First-principles data

Compound  Space group  System  Functional  Remark  ΔE relative to the ferromagnetic (FM) start [meV per Ni atom]
Au3Ni4  C2/m  alternating spin-up and spin-down (010) planes  TM  doubtful: it includes the strain energy of another functional's geometry  23.37